Computed values

ordered Hg0.5Zn0.5Se [P-4m2, No. 115] (300 K) was studied in r²SCAN+rVV10, where its phonon frequency below which 50% of the heat is carried for a grain size of 100 nm equals 55 1/cm and its phonon frequency below which 90% of the heat is carried for a grain size of 100 nm equals 107 1/cm. Within r2SCAN meta-GGA, Bi3AuO7 [C2221, No. 20] is found to have a calculated band gap including spin-orbit coupling of 0.00 eV. Cs2RbPF6 [Fm-3m, No. 225] was studied in PET-MAD-S 1.6 (machine-learned potential), where its bulk modulus B equals 35 GPa. AlGeTe3 [P-31m, No. 162] was studied in r²SCAN+rVV10, where its crystal density equals 5.37 g/cm^3, its formation energy with respect to competing phases equals -2 meV atom⁻¹ and its atomisation energy per atom equals 3.36 eV atom⁻¹. A Sn-for-In substitution in Ni2Au2In [C2/c, No. 15] (1 in every 6 substituted) was studied in vdW-DF2 (remark: doubtful: it includes the strain energy of another functional's geometry), where its substitution energy equals 0.16 eV. Ga3Sn2 [R-3m, No. 166] was studied in r2SCAN meta-GGA, where its L* equals 96, its CIE a* equals 0.00, its b* value equals 0.00 and its CIELAB chroma equals 0.00. BaAg2As4 [Fddd] was studied in r2SCAN meta-GGA, where its lowest zone-centre optic mode frequency (negative when imaginary) equals 17.26 1/cm. BaMgSeSO8 [R3, No. 146] was studied in HSE06 hybrid DFT, where its mean atomic volume equals 13.5 Å3/atom.